Computed values

## Lu2PdPtP2 (space group Cm)
r2SCAN+SOC results
remark: doubtful: it includes the strain energy of another functional's geometry
energy of mixing from LuPtP and LuPdP in the P-6m2 structure: 0.334 meV/atom